compound; space group; method; result
VWCrRh9; No. 160; r2SCAN; "EFG Vzz (V) -1.21 ×10²¹ V/m²; asymmetry parameter η of the V EFG tensor 0.00; magnitude of CQ(V) 1.52 MHz; maximum vanadium nuclear quadrupole resonance (NQR) frequency 0.326 MHz; EFG Vzz (W) -5.42 ×10²¹ V/m²; asymmetry parameter η of the W EFG tensor 0.00"
CmCd3P3; No. 194; r2SCAN; "energy above the hull (EAH) 0.0 meV atom⁻¹; cohesive energy (E_coh) 3.04 eV atom⁻¹; ρ 6.81 g/cm³; net magnetic moment 0.00 μB per formula unit; E_form (SOC) -0.585 eV atom⁻¹"